First-principles data

WNiP2 (P63/mmc), neutral Ni vacancy, Ni-rich
functional: r2SCAN
E_form: 1.02 eV

amorphous P14Se86
functional: r²SCAN+rVV10
remark: a learned potential made the glass; this method failed its lab check; its conductivities tend to be low
Allen–Feldman (AF) thermal conductivity at T = 300 K: 0.141 W m⁻¹ K⁻¹
heat diffusivity at 300 K: 0.108 mm²/s

Gd2Ge2O7 (P1)
functional: r2SCAN
asymptotic Curie temperature: -4.8 K

Y3MgAg2 (P4/mmm)
functional: r2SCAN
11 component of the elastic stiffness tensor in Voigt notation: 87.0 GPa
12 component of the elastic stiffness tensor in Voigt notation: 47.9 GPa
13 component of the elastic stiffness tensor in Voigt notation: 46.8 GPa
33 component of the elastic stiffness tensor in Voigt notation: 62.2 GPa
44 component of the elastic stiffness tensor in Voigt notation: 35.5 GPa
66 component of the elastic stiffness tensor in Voigt notation: 35.3 GPa

hexagonal LaCu2 (0001)/trigonal Zr5Te6 (11-20)
functional: r²SCAN+rVV10
work of separation: 1.92 J/m^2
minimum distance across the interface d_min: 2.57 Å
contact potential difference Φ(film) − Φ(substrate): 0.57 eV

Rb2MnGeBr6 (Fm-3m)
functional: HSE06
theoretical energy band gap: 2.76 eV

NiCu4Au (C2/m)
functional: r2SCAN
plasma frequency: 6.21 eV
Fermi-surface rms average of vF: 6.80 ×10⁵ m/s
ρλ: 9.07 ×10⁻¹⁶ Ω m²
smallest intraband plasma frequency: 5.93 eV
Drude plasma energy (maximum over directions): 6.60 eV
ρλ product along the best axis: 8.39 ×10⁻¹⁶ Ω m²

HgSH (P21/c)
functional: evGW0
theoretical energy band gap: 3.15 eV